First-principles data

| crystal | space group | case | theory | result |
|---|---|---|---|---|
| PtMoTi2 | No. 225 | - | PBEsol | density of electronic states g(E) within roughly 0.2 eV on either side of the Fermi level 0.413 states/eV per atom; Fermi-surface average of v_F 3.228 10⁵ m/s |
| SnNi2Y2 | - | (010) slab, ~11 Å thick, outermost Ni replaced by Au | PBEsol | density of electronic states g(E) within roughly 0.2 eV on either side of the Fermi level 0.802 states/eV per atom |